| formula | space group | theory | remark | maximum-to-minimum directional phonon thermal conductivity ratio at 300 K from r²SCAN+U | smallest principal value of the r2SCAN+U lattice thermal conductivity tensor at 300 K [W/(m·K)] | average lattice thermal conductivity at 300 K from the Boltzmann transport equation with r2SCAN+U [W/(m·K)] |
|---|---|---|---|---|---|---|
| Ca<sub>2</sub>V<sub>3</sub>O<sub>8</sub> | C2/m | Boltzmann equation in r²SCAN+U | without scattering by spins | 1.16 | 5.49 | 5.79 |